Simulation summary

Calculations on FeMn2PtNi4 in Pmmm, No. 47 with PBEsol (remark: not the ground state; doubtful: it relaxed to a cell whose proportions differ from the given one's by over 8%) yield a unit-cell volume of 91.83 Å³ and a number of atoms in the cell of 8.
Calculations on VFe6Al5 in C2/m with r2SCAN yield a unit-cell volume (Z = 2) of 291.8 Å³.
Calculations on TaMoCo2 in Cmmm, No. 65 with LAK yield a unit-cell volume of 111.0 Å³, a number of formula units Z of 2 and a volume per atom of 13.87 Å³.
With PBEsol, we obtain for Ta2MoZn in Fm-3m, No. 225 a unit-cell volume (Z = 4) of 257.6 Å³.
With r²SCAN+U, we obtain for Cs4CoFe3O8 in P1 a unit-cell volume (Z = 1) of 297.4 Å³.
With HSE06, we obtain for CoNi3Pd2 in P3m1, No. 156 a unit-cell volume of 78.96 Å³ and a number of atoms in the cell of 6.
Calculations on SrZnB2O5 in C2 with r2SCAN yield a unit-cell volume (18 atoms) of 212.8 Å³.
With PBEsol, we obtain for CuGeSb in P213 a unit-cell volume of 228.8 Å³ and a number of formula units Z of 4.
With PBEsol, we obtain for Ta3Pt5 in Cmmm, No. 65 a unit-cell volume of 251.3 Å³ and a number of formula units Z of 2.
Calculations on TiCrB4 in P6/mmm, No. 191 with HSEsol yield a unit-cell volume (Z = 2) of 92.35 Å³.
With PET-OMAD-S (machine-learned potential), we obtain for NbP in F-43m, No. 216 a unit-cell volume (Z = 4) of 168.9 Å³.
With r2SCAN, we obtain for Ba3Pd4As4 in Pmmm a unit-cell volume (11 atoms) of 259.3 Å³.
With r2SCAN, we obtain for Ba2Zn3Si in Cm a unit-cell volume of 312.0 Å³, a number of formula units Z of 2 and a volume per atom of 26.00 Å³.
Calculations on AgCr2BiCl8 in I422, No. 97 with PBEsol (remark: not the ground state) yield a unit-cell volume (24 atoms) of 542.0 Å³ and a volume per atom of 22.58 Å³.
With r²SCAN+D3(BJ)-ATM, we obtain for HfWCN in P3m1 a unit-cell volume (Z = 1) of 44.46 Å³.
With r2SCAN, we obtain for rocksalt BeTe a unit-cell volume (Z = 4) of 154.8 Å³ and a volume per atom of 19.35 Å³.
With rigid-ion Morse (force field), we obtain for Mn3ZnO4 in P-43m, No. 215 (remark: not the ground state) a unit-cell volume (8 atoms) of 106.6 Å³.
Calculations on Cd3HgSeS3 in Pm with PET-MAD-S 1.6+D3(BJ) (machine-learned potential) yield a unit-cell volume (8 atoms) of 207.9 Å³.
Calculations on LiYSnBr6 in P312, No. 149 with HSE06+D3 yield a unit-cell volume of 267.8 Å³ and a number of formula units Z of 1.
With PET-OMAD-S (machine-learned potential), we obtain for InAl5Sb6 in R3, No. 146 a unit-cell volume (hexagonal axes, 36 atoms) of 1076 Å³.
With r2SCAN, we obtain for Ba2IrO4 in I4/mmm, No. 139 a unit-cell volume of 214.8 Å³ and a number of atoms in the cell of 14.
Calculations on YMn2Pd9 in P4/mmm, No. 123 with r2SCAN yield a unit-cell volume (Z = 1) of 187.7 Å³.
With r2SCAN, we obtain for Tl2MgNiAl14F48 in R3m a unit-cell volume (hexagonal axes, Z = 3) of 2772 Å³ and a volume per atom of 14.00 Å³.
With RPBE, we obtain for ordered Hf0.5Zr0.5O2 in P-4m2, No. 115 a unit-cell volume (6 atoms) of 70.50 Å³.